Computed values

Compound & Space group & Theory & Unit cell volume (Z = 1) [Å³] \\
\hline
TiN & P-6m2 & MACE-MPA-0 (machine-learned potential) & 19.54 \\